Simulation summary

| formula | space group | method | remark | result |
|---|---|---|---|---|
| In5 Ir2 | C2/c | HSE12s | - | cell volume V 571.9 Å³; number of formula units Z 4; volume per atom 20.42 Å³ |
| Hf2ZrVZn2Ga2 | C222 | PET-OMat-S (machine-learned potential) | - | unit cell volume 276.2 Å³; number of atoms in the cell 16 |
| NBT | Imm2 | HSE06 | doubtful: this method may have relaxed the cell to another structure than the given one | cell volume V 240.3 Å³; number of formula units Z 2 |
| L12 Pt3Sn | - | MS0 | - | unit cell volume 63.05 Å³; number of formula units Z 1 |
| B4 Cs1 H1 | I4/mmm | r²SCAN+rVV10 | - | unit cell volume 479.9 Å³; number of atoms in the cell 36 |
| YInN2 | R-3m | PET-MAD-S 1.6 (machine-learned potential) | - | unit cell volume (hexagonal axes) 161.9 Å³; number of formula units Z 3 |
| Al1 As4 In4 P1 | Imm2 | LDA | - | conventional cell volume 517.1 Å³; number of formula units Z 2 |
| Ir2Ga | Pnma | r²SCAN | - | unit cell volume 169.1 Å³; number of atoms in the cell 12 |
| Mg3 S7 Zn4 | R3m | PBEsol | - | unit cell volume (hexagonal axes) 864.1 Å³; number of atoms in the cell 42 |
| Ti4TaRu3Al2 | P4mm | MACE-MPA-0 (machine-learned potential) | - | volume of the unit cell (Z = 1) 154.0 Å³; volume per atom 15.40 Å³ |
| F3 Ga15 H2 K15 N1 O28 | P1 | HSE06 | - | conventional cell volume (Z = 1) 990.7 Å³; volume per atom 15.48 Å³ |
| Cr1 Fe1 V6 | P4/mmm | WC | - | volume of the unit cell 97.54 Å³; number of formula units Z 1 |
| MgZnSi2O6 | C2/c | r²SCAN+rVV10 | - | unit-cell volume 428.4 Å³; number of formula units Z 4 |
| As1 Au1 Se1 | Cm | r²SCAN | - | unit-cell volume 130.5 Å³; number of formula units Z 2 |
| Ag1 Al1 Se4 Si1 | I-4 | r²SCAN+rVV10 | - | unit cell volume (14 atoms) 338.5 Å³; volume per atom 24.18 Å³ |
| A15 Nb3Ga | - | r²SCAN | - | unit cell volume (Z = 2) 137.5 Å³ |
| H6 Ir1 Li1 Tl2 | P-3m1 | r²SCAN | - | volume of the unit cell (10 atoms) 133.9 Å³ |
| Mg2TiO3 | P31m | r²SCAN | - | unit cell volume 170.1 Å³; number of formula units Z 3 |
| Re1 S3 Ta2 Te3 | Cm | rev-vdW-DF2 | - | unit cell volume 408.5 Å³; number of atoms in the cell 18 |
| Al1 Ga7 N8 | P3m1 | PET-OMAD-S (machine-learned potential) | - | volume of the conventional unit cell 180.3 Å³; number of formula units Z 1 |
| In2 N6 Sc3 Y1 | Amm2 | HSE06 | - | unit cell volume 294.9 Å³; number of atoms in the cell 24; volume per atom 12.29 Å³ |
| S1 Se3 Sn2 | P-3m1 | LDA | - | unit-cell volume 288.2 Å³; number of formula units Z 2; volume per atom 24.02 Å³ |
| cesium dibromochloride | P4/mmm | r²SCAN+rVV10 | - | conventional cell volume (Z = 1) 184.4 Å³; volume per atom 46.10 Å³ |
| La1 N2 Y1 | P4/mmm | WC | - | unit cell volume (Z = 1) 65.97 Å³; volume per atom 16.49 Å³ |
| wurtzite lanthanum nitride | - | MACE-MPA-0 (machine-learned potential) | doubtful: it relaxed to a cell whose proportions differ from the given one's by over 8% | cell volume 86.72 Å³; number of atoms in the cell 4; volume per atom 21.68 Å³ |
| Sb4 Se1 Te5 | P2/m | rev-vdW-DF2 | - | unit-cell volume 318.1 Å³; number of formula units Z 1 |
| A15 V3Sn | Pm-3n | r²SCAN | - | unit cell volume 127.7 Å³; number of atoms in the cell 8; volume per atom 15.96 Å³ |
| Al1 Li7 Nb2 O10 | P2/c | r²SCAN | - | volume of the unit cell (40 atoms) 364.8 Å³ |
| Ge3 Hf8 Ni1 | P422 | r²SCAN | - | cell volume V (12 atoms) 225.8 Å³ |
| Hf3 N1 | R-3c | PET-OMAD-S (machine-learned potential) | - | unit-cell volume (hexagonal axes) 404.7 Å³; number of atoms in the cell 24 |
| manganese phosphorus triselenide | R-3 | MS2 | - | unit cell volume (hexagonal axes, Z = 6) 746.4 Å³; volume per atom 24.88 Å³ |
| Br3 Cd1 K1 | R3c | r²SCAN | - | cell volume (hexagonal axes, 30 atoms) 956.7 Å³ |